Hg₂MgS₃ (space group Cmc2₁, #36), Hg self-interstitial (Hgᵢ), defect formation energy minimized over growth conditions / r²SCAN+rVV10 with HSE06 band edges (remark: further charges may be stable) / E_form (EF at midgap): 0.38 eV
P63/mcm Ti5Si3(0001) on P63/mmc MoTe2(0001) / r²SCAN+rVV10 (remark: this method failed a lab check: work of separation) / work of separation per unit area: 1.31 J/m2
CH₄CsN₃ (cesium guanidinate) (space group Pnma, #62), Cs 3d5/2 core level / HSE06 / binding energy relative to the valence band maximum: 719.58 eV
C15H18N4 (space group P-1) / r²SCAN+rVV10 / 2p-projected electron count per C site in the occupied bands: 2.9 / centre of gravity of the occupied C 2p states with respect to the top of the valence band: -4.44 eV / 1s-projected electron count per H site in the occupied bands: 0.7 / centre of gravity of the occupied H 1s states with respect to the top of the valence band: -4.68 eV / 2p-projected electron count per N site in the occupied bands: 3.2 / centre of gravity of the occupied N 2p states with respect to the top of the valence band: -4.56 eV
NiP₄Si₃ (space group I4̄2m, #121) / r2SCAN / pressure coefficient of the band gap dE_g/dP: -3.1 meV/GPa / calculated hydrostatic deformation potential of the gap (dE_g/dlnV): 0.36 eV / calculated change in the smallest direct energy gap per unit volumetric strain: -0.65 eV / bulk modulus: 116 GPa
Fe₂Gd₂I (space group P6₃/mmc, #194) / r2SCAN / magnetization: 1.08 T / spin polarization P at the Fermi energy: 49 %
Ni(001) deposited on BaF₂(111) / r²SCAN+rVV10 / interfacial separation: 2.09 Å
Mg3IrPd2Sn3 (space group P-62m) / r2SCAN / DOS at the Fermi level: 0.31 per eV per atom
BaMgSi (space group P4/nmm, #129) / r2SCAN / first-neighbor distance r(Mg–Si): 2.82 Å / first-neighbor distance r(Ba–Si): 3.46 Å
Ba₂O₅Y₂ (space group C2/m, #12) / r2SCAN / E_hull: 56 meV atom⁻¹ / cohesive energy Ec: 6.29 eV per atom / ρ: 5.66 g/cm³
LaRb₂S₄Th (space group P2/m, #10) / r²SCAN+rVV10 / 4p-projected electron count per Rb site in the occupied bands: 6.0 / mean energy of the filled rubidium 4p states measured from the Fermi level: -12.74 eV / 5d-projected electron count per La site in the occupied bands: 1.9 / 4f-projected electron count per La site in the occupied bands: 0.2 / mean energy of the filled lanthanum 4f states measured from the Fermi level: -3.65 eV / 6d-projected electron count per Th site in the occupied bands: 2.4
Ni₄P₂Tb (space group P4₂/mnm, #136) / r2SCAN / reflectivity for light of wavelength 450 nm: 39 % / reflectivity for light of wavelength 550 nm: 48 % / reflectivity for light of wavelength 633 nm: 53 % / reflectivity for light of wavelength 650 nm: 54 %
Al₆HfMo (space group P4/mmm, #123) / r2SCAN / 5d-projected electron count per Hf site in the occupied bands: 3.7 / mean energy of the filled hafnium 5d states measured from the Fermi level: -2.39 eV / 4d-projected electron count per Mo site in the occupied bands: 5.7 / mean energy of the filled molybdenum 4d states measured from the Fermi level: -2.67 eV / 3p-projected electron count per Al site in the occupied bands: 2.1 / mean energy of the filled aluminum 3p states measured from the Fermi level: -4.14 eV
KSrAsCl6 (space group P312) / r²SCAN+rVV10 / E(VB) − E(VB−1): 0.79 eV
AgGaSi2P4 (space group I-4) / r2SCAN / volume: 19.5 Å³/atom
P213 CoSi(100) on I23 Bi12SiO20(100) / r²SCAN+rVV10 (remark: this method failed a lab check: work of separation) / work of separation per unit area: 1.31 J/m2
Ge₂PdSc₂ (space group C2/m, #12) / r2SCAN / volume: 18.1 Å³/atom
CuNi6O12 (space group I41/amd) / r2SCAN / shear modulus: 62 GPa / Young modulus: 162 GPa
ordered In₀.₈Al₀.₂Sb (space group R3̄m, #166) / HSE06 / volume: 27.0 Å³/atom
ZnInGaO₄ (indium gallium zinc oxide) (space group R3m, #160), vacancy-mediated O self-diffusion, ion charge: -2, path: the easiest / r²SCAN on a learned potential's paths / activation barrier for hopping: 1.50 eV
1T-zirconium diselenide / r²SCAN+rVV10, harmonic (remark: without LO-TO splitting) / highest phonon wavenumber at q = 0 (without LO–TO splitting): 251 cm-1
ordered Mg₀.₁₂₅Zn₀.₈₇₅O (space group P3m1, #156), -3% (0001) biaxial strain / PBEsol / lowest zone-centre optic mode frequency (negative when imaginary): 82.63 cm-1
Ba₃Co₄Si₁₆ (space group I4/mmm, #139) / r2SCAN / average atomic basin volume of barium from Bader analysis: 22.6 Å^3 / average atomic basin volume of cobalt from Bader analysis: 14.6 Å^3 / average atomic basin volume of silicon from Bader analysis: 16.8 Å^3
Nb3WS6 (space group P6322) / r2SCAN / formation enthalpy: -1.12 eV per atom
CuIrO₆Sr (space group C2, #5) / r2SCAN / shear modulus: 33.6 GPa / Young modulus: 89.3 GPa / transverse contraction ratio: 0.33 / ρ: 5.99 g/cm³ / bulk modulus: 83.1 GPa / Ranganathan–Ostoja-Starzewski anisotropy index: 1.0
AgCr₄S₈Zn (space group F4̄3m, #216) / r2SCAN / shear modulus: 24.8 GPa / Young modulus: 68.2 GPa / transverse contraction ratio: 0.37 / ρ: 4.14 g/cm³ / bulk modulus: 90.6 GPa / Ranganathan–Ostoja-Starzewski anisotropy index: 0.23
UCoSiC (space group P4/nmm) / r2SCAN / size of the spin moment per uranium atom with spin-orbit interaction included: 1.13 Bohr magnetons
DyGe₂Ru₂ (space group I4/mmm, #139) / r2SCAN / phonon free energy Fph(50 K): 32 meV atom⁻¹ / phonon free energy Fph(100 K): 28 meV atom⁻¹ / phonon free energy Fph(200 K): 9 meV atom⁻¹ / phonon free energy Fph(298 K): -21 meV atom⁻¹ / phonon free energy Fph(600 K): -155 meV atom⁻¹ / phonon free energy Fph(1000 K): -391 meV atom⁻¹
Br₆CsRb₂Tl₃ (space group C2/m, #12) / r²SCAN+rVV10 / average atomic basin volume of cesium from Bader analysis: 39.2 Å^3 / average atomic basin volume of rubidium from Bader analysis: 29.6 Å^3 / average atomic basin volume of thallium from Bader analysis: 34.1 Å^3 / average atomic basin volume of bromine from Bader analysis: 44.0 Å^3
CuMoO4 (space group P-1) / r²SCAN+U / formation enthalpy: -1.54 eV per atom
AgScSn (space group P6̄2m, #189), holes / HSE06 + spin-orbit coupling / S (300 K, doping 1e+18 cm⁻³): -17 μV/K / S (300 K, doping 1e+19 cm⁻³): -17 μV/K / S (300 K, doping 1e+20 cm⁻³): -17 μV/K / S (300 K, doping 1e+21 cm⁻³): 27 μV/K
ordered Zr₂Sn₀.₅Ge₀.₅ (space group P4/mcc, #124) / r2SCAN / formation enthalpy: -0.64 eV per atom